| formula | space group | case | method | result |
|---|---|---|---|---|
| Hf2Ni5N | P21/m | - | r²SCAN | formation energy -0.65 eV/atom |
| Ti2Ni3Cu2 | C2/m | - | r²SCAN | unscreened plasma energy of free electrons 3.37 eV; least unscreened plasma energy over polarisations 2.72 eV; lowest plasmon 13.03 eV; sunlight absorbed by an opaque piece 43 %; daylight through a 10 nm film 14 %; width of hyperbolic range 0.00 eV |
| rock-salt SrTe | Fm-3m | interstitial Te | HSE | transition level above valence band (+2/+1) 0.03 eV; transition level below conduction band (+2/+1) 2.42 eV; transition level above valence band (+1/0) 0.24 eV; transition level below conduction band (+1/0) 2.20 eV |
| Cs2IrBrCl5 | I4mm | - | r2SCAN+rVV10 | field gradient Vzz (Br) 42.7 ×10²¹ V/m² |
| Hf2TiSe4 | C2/m | - | r²SCAN | states at the Fermi level 0.38 per eV per atom |
| BaGeTeO6 | P-6c2 | at 300 kelvin | r²SCAN | lattice thermal conductivity within one 100 nm grain (a) 7.6 W/(m K); lattice thermal conductivity within one 100 nm grain (b) 7.6 W/(m K); lattice thermal conductivity within one 100 nm grain (c) 3.4 W/(m K) |
| NaZr2BiTe2 | R-3m | 4.5 GPa | GGA-PBEsol | volume 25.2 Å³/atom |
| Zn4InGaO7 | P63/mmc | neutral Zn-site vacancy, 4e (0, 0, 0.17), Zn-rich environment | r²SCAN | unrelaxed formation energy 6.88 eV |